DFT results

r2SCAN run on monoclinic PdAgF₄ (space group No. 14) finished: magnetic moment = 0.00 μ_B/atom
PBEsol run on tetragonal Sn₂NiPd (space group No. 99) finished: density of states within about 0.2 eV of the Fermi energy = 0.367 states/eV per atom, average Fermi velocity = 6.248 10⁵ m/s
PET-OMat (a learned potential that was trained on PBE), at its own relaxed structure and not DFT's run on cubic Laves phase Fe₂Lu finished: formation energy per atom = -0.17 eV per atom
HSE06 run on tetragonal Pt₅ScP (space group No. 123) finished: volume per atom = 15.4 Å³ per atom
LDA run on Tl4SbBi3 (space group P-43m) finished: density of states within about 0.2 eV of the Fermi energy = 0.168 states/eV per atom
HSEsol run on rhombohedral AlCr₂LuO₆ (space group No. 146) (remark: doubtful) finished: harmonic mean of the directional hole effective masses = 4.868 m0
r2SCAN run on tetragonal ordered Zn₀.₂₅Cd₀.₂₅Hg₀.₅Te (space group No. 111) (remark: without LO-TO splitting) finished: highest optical phonon frequency at Γ = 161 1/cm
r²SCAN+rVV10 run on orthorhombic AsF₃ (arsenic trifluoride) (space group No. 33) finished: shear modulus = 6.9 GPa, Young's modulus E = 18.0 GPa, Poisson's ratio = 0.31, ρ_calc = 3.65 g/cm^3, bulk modulus B = 15.5 GPa, universal anisotropy = 1.3
r²SCAN+U run on triclinic Gd₂CuPo₂O₁₄S₂ (space group No. 2) finished: shortest S–O distance = 1.47 Å, shortest Cu–O distance = 1.95 Å, shortest Po–O distance = 2.01 Å, shortest Gd–O distance = 2.26 Å
PBEsol run on cubic AlMgAu₆ (space group No. 225) (remark: without LO-TO splitting) finished: highest optical phonon frequency at Γ = 230 1/cm
r2SCAN run on triclinic Ir₂Ni₆Mn (space group No. 2) finished: density of states at the Fermi energy = 0.99 per eV per atom
r²SCAN+rVV10 run on glassy In₀.₄₁Si₀.₂₄Sn₀.₂₃Mg₀.₁₂O₁.₆₇₅ (remark: a learned potential made the glass) finished: density d = 5.36 g/cm^3
r²SCAN+rVV10 run on BaAu2Bi2 (space group I4/mmm) finished: formation energy per atom = -0.54 eV per atom
r2SCAN run on orthorhombic PdY₂S (space group No. 63) finished: average Y Bader charge = 1.71 e, average Pd Bader charge = -1.74 e, average S Bader charge = -1.68 e
r2SCAN run on trigonal Zn₂Pd₂Ca₃As₄ (space group No. 164) finished: imaginary part of the dielectric constant due to interband transitions at 0.5 eV = 4.5, imaginary part of the dielectric constant due to interband transitions at 0.75 eV = 6.7, imaginary part of the dielectric constant due to interband transitions at 1 eV = 10, imaginary part of the dielectric constant due to interband transitions at 1.25 eV = 3.8, imaginary part of the dielectric constant due to interband transitions at 1.5 eV = 2.2, imaginary part of the dielectric constant due to interband transitions at 2 eV = 7.1
r²SCAN+U shifted to the HSE06 gap run on trigonal FeKTeO₆ (space group No. 149) finished: E_onset (direct absorption, α = 1/μm) = 2.77 eV, theoretical optical absorption onset relative to Eg = 0.08 eV, E_onset (direct absorption, α = 10/μm) = 2.80 eV, coefficient of direct absorption for 589 nm light = 0.00 per μm, η_max of an ideal 0.5 μm thick solar cell (direct transitions only) = 7.3 %